First-principles data

r2SCAN+rVV10 predicts that Ge2Te3 (space group F222, no. 22) has a volume of the conventional unit cell of 2708 Å³, a number of atoms in the cell of 80 and a volume per atom of 33.85 Å³.
DFT (PBE) predicts that Nb6RhSn (space group F4_132, no. 210) has a volume of the conventional unit cell of 1151 Å³ and a number of formula units Z of 8.
PET-OMat-S (machine-learned potential) gives Ti2VCN2 (space group I4mm, no. 107) a volume of the conventional unit cell of 114.2 Å³, a number of atoms in the cell of 12 and a volume per atom of 9.513 Å³.
GFN1-xTB (tight binding) gives SiGe3 (space group P-6m2) a volume of the conventional unit cell of 189.7 Å³ and a number of formula units Z of 2.
GFN1-xTB (tight binding) predicts that InAl3PAs3 (space group Pm) has a volume of the conventional unit cell of 180.7 Å³, a number of formula units Z of 1 and a volume per atom of 22.58 Å³.
r2SCAN meta-GGA gives Sr3CdO4 (space group R-3c, no. 167) a volume of the conventional unit cell (hexagonal axes) of 793.9 Å³ and a number of atoms in the cell of 48.
PET-OMAD-S (machine-learned potential) predicts that Al2AsP (space group P-4m2, no. 115) has a volume of the conventional unit cell of 86.51 Å³ and a number of formula units Z of 1.
SCAN gives double perovskite barium magnesium tungstate (space group Fm-3m, no. 225) a volume of the conventional unit cell of 529.6 Å³ and a number of formula units Z of 4.
r2SCAN meta-GGA predicts that Re2OsC (space group P-3m1, no. 164) has a volume of the conventional unit cell (Z = 2) of 97.28 Å³.
r2SCAN+U predicts that Li3FeAl2O6 (space group Pna2_1, no. 33) has a volume of the conventional unit cell (48 atoms) of 499.2 Å³.
r2SCAN+U predicts that Sr3FeGaO6 (space group Cmmm, no. 65) has a volume of the conventional unit cell (44 atoms) of 604.6 Å³.
mBEEF predicts that K2ZnSiS4 (space group I-4, no. 82) has a volume of the conventional unit cell (16 atoms) of 401.6 Å³.